DFT results

At the r2SCAN+rVV10 level, C20H18Fe3N4O18 (space group P-1) shows a bulk over shear modulus of 2.25, a longitudinal sound speed of 5.58 km/s, a transverse sound speed of 2.95 km/s, a mean sound speed of 3.30 km/s, a Debye temperature of 474 K and a minimum lattice thermal conductivity of 1.5 W/(m K). At the r2SCAN level, ScTaPd6 (space group P4/mmm) (remark: metallic, and in good metals electrons carry most of the heat) shows a bulk over shear modulus of 2.11, a longitudinal sound speed of 5.17 km/s, a transverse sound speed of 2.79 km/s, a mean sound speed of 3.11 km/s, a Debye temperature of 372 K and a minimum lattice thermal conductivity of 0.97 W/(m K). According to r2SCAN, Mn2Pd4InSn (space group R-3m) (remark: metallic, and in good metals electrons carry most of the heat) has a bulk over shear modulus of 3.80, a longitudinal sound speed of 4.37 km/s, a transverse sound speed of 1.93 km/s, a mean sound speed of 2.18 km/s, a Debye temperature of 256 K and a minimum lattice thermal conductivity of 0.71 W/(m K). According to r2SCAN, tetragonal Cu3SnS4 (remark: metallic, and in good metals electrons carry most of the heat) has a bulk over shear modulus of 2.74, a longitudinal sound speed of 5.04 km/s, a transverse sound speed of 2.50 km/s, a mean sound speed of 2.80 km/s, a Debye temperature of 312 K and a minimum lattice thermal conductivity of 0.78 W/(m K). According to r2SCAN+rVV10, ordered Y2BiAs0.5P0.5 (space group P2/m) (remark: metallic, and in good metals electrons carry most of the heat) has a bulk over shear modulus of 1.60, a longitudinal sound speed of 4.45 km/s, a transverse sound speed of 2.60 km/s, a mean sound speed of 2.88 km/s, a Debye temperature of 286 K and a minimum lattice thermal conductivity of 0.60 W/(m K). According to r2SCAN+rVV10, MgHg2Cd2Se5 (space group I-4m2) has a bulk over shear modulus of 3.75, a longitudinal sound speed of 3.41 km/s, a transverse sound speed of 1.51 km/s, a mean sound speed of 1.71 km/s, a Debye temperature of 167 K and a minimum lattice thermal conductivity of 0.39 W/(m K). At the r2SCAN level, Mg2RuO4 (space group P4122) shows a bulk over shear modulus of 2.43, a longitudinal sound speed of 7.35 km/s, a transverse sound speed of 3.79 km/s, a mean sound speed of 4.24 km/s, a Debye temperature of 571 K and a minimum lattice thermal conductivity of 1.7 W/(m K). According to r2SCAN, Sr5MgGa4 (space group P4/mmm) (remark: metallic, and in good metals electrons carry most of the heat) has a bulk over shear modulus of 1.42, a longitudinal sound speed of 3.80 km/s, a transverse sound speed of 2.29 km/s, a mean sound speed of 2.53 km/s, a Debye temperature of 241 K and a minimum lattice thermal conductivity of 0.48 W/(m K). According to r2SCAN, ZrPdPt (space group Cmcm) (remark: metallic, and in good metals electrons carry most of the heat) has a bulk over shear modulus of 3.77, a longitudinal sound speed of 4.47 km/s, a transverse sound speed of 1.98 km/s, a mean sound speed of 2.24 km/s, a Debye temperature of 257 K and a minimum lattice thermal conductivity of 0.70 W/(m K). At the r2SCAN level, V3WCr4 (space group P4/mmm) (remark: metallic, and in good metals electrons carry most of the heat) shows a bulk over shear modulus of 2.13, a longitudinal sound speed of 5.61 km/s, a transverse sound speed of 3.01 km/s, a mean sound speed of 3.36 km/s, a Debye temperature of 427 K and a minimum lattice thermal conductivity of 1.2 W/(m K). At the r2SCAN+rVV10 level, Y4AgBiS8 (space group R3m) shows a bulk over shear modulus of 3.70, a longitudinal sound speed of 4.52 km/s, a transverse sound speed of 2.02 km/s, a mean sound speed of 2.27 km/s, a Debye temperature of 229 K and a minimum lattice thermal conductivity of 0.54 W/(m K). At the r2SCAN level, CrMn2Pt (space group P4/mmm) (remark: metallic, and in good metals electrons carry most of the heat) shows a bulk over shear modulus of 1.60, a longitudinal sound speed of 4.81 km/s, a transverse sound speed of 2.81 km/s, a mean sound speed of 3.12 km/s, a Debye temperature of 381 K and a minimum lattice thermal conductivity of 0.98 W/(m K).